Calculations on Mg(Y) in weberite-type TaY3O7 (C222_1) (direct coordinates 0.23 0.27 0.26, Wyckoff symbol 8c) with r²SCAN with HSE06 band edges (remark: further charges may be stable) yield a unpaired electrons (charge +3) of 0.00, a unpaired electrons (charge +2) of 1, a unpaired electrons (charge +1) of 0.00 and a unpaired electrons (charge -1) of 0.00.

With r²SCAN with HSE06 band edges, we obtain for Si(B) in Pb6B10O21 (P-1) (atomic position 2i: 0.44, 0.57, 0.8) a unpaired electrons (charge +1) of 0.00, a unpaired electrons (charge 0) of 1 and a unpaired electrons (charge -1) of 0.00.

Calculations on As(S) in PtP2S6 (C2) (direct coordinates 0.24 0.16 0.24, Wyckoff symbol 4c) with r²SCAN+rVV10 with HSE06 band edges yield a unpaired electrons (charge +1) of 0.00, a unpaired electrons (charge 0) of 1, a unpaired electrons (charge -1) of 0.00 and a unpaired electrons (charge -3) of 0.00.

Calculations on Te vacancy in ScSbTe3 (Pnma) (site 4c at 0.29 0.25 0.21) with r²SCAN+rVV10 with HSE06 band edges (remark: further charges may be stable) yield a unpaired electrons (charge +2) of 0.00, a unpaired electrons (charge 0) of 0.00, a unpaired electrons (charge -1) of 1 and a unpaired electrons (charge -2) of 0.00.

With r²SCAN with HSE06 band edges, we obtain for Be(Al) in calcium ferrite-type magnesium aluminate (Pnma) (direct coordinates 0.09 0.25 0.9, Wyckoff symbol 4c) (remark: further charges may be stable) a unpaired electrons (charge 0) of 1 and a unpaired electrons (charge -1) of 0.00.

With r²SCAN with HSE06 band edges, we obtain for V(N) in Hf2N2S (Immm) a unpaired electrons (charge +3) of 0.00, a unpaired electrons (charge +2) of 1, a unpaired electrons (charge +1) of 0.00, a unpaired electrons (charge 0) of 1, a unpaired electrons (charge -1) of 2 and a unpaired electrons (charge -2) of 3.

Calculations on O(I) in Tc3Se4I (P2_1/c) with r²SCAN+rVV10 with HSE06 band edges yield a unpaired electrons (charge 0) of 1 and a unpaired electrons (charge -1) of 0.00.

Calculations on Bi(Pb) in β-lead(II) oxide with r²SCAN+rVV10 with HSE06 band edges (remark: further charges may be stable) yield a unpaired electrons (charge +1) of 0.00 and a unpaired electrons (charge 0) of 1.

With r²SCAN+rVV10 with HSE06 band edges, we obtain for Cl(S) in GaS (gallium(II) sulfide) (P-6m2) (Wyckoff position 2i (2/3, 1/3, 0.15)) a unpaired electrons (charge +1) of 0.00, a unpaired electrons (charge 0) of 1 and a unpaired electrons (charge -1) of 0.00.

Calculations on Zr(Y) in BiY3O3 (C2/m) (atomic position 4i: 0.13, 0, 0.9) with r²SCAN with HSE06 band edges (remark: further charges may be stable) yield a unpaired electrons (charge +1) of 0.00, a unpaired electrons (charge 0) of 1, a unpaired electrons (charge -1) of 0.00 and a unpaired electrons (charge -3) of 0.00.

Calculations on Sn(Bi) in In4Bi2S9 (P-3c1) with r²SCAN with HSE06 band edges yield a unpaired electrons (charge +1) of 0.00, a unpaired electrons (charge 0) of 1 and a unpaired electrons (charge -1) of 0.00.

Calculations on Pd(Cu) in PdCuBiSe3 (P2_12_12_1) with r²SCAN with HSE06 band edges yield a unpaired electrons (charge +1) of 2, a unpaired electrons (charge 0) of 1 and a unpaired electrons (charge -1) of 0.00.

Calculations on P(N) in MgB9N (R-3m) with r²SCAN with HSE06 band edges yield a unpaired electrons (charge +1) of 1 and a unpaired electrons (charge 0) of 0.00.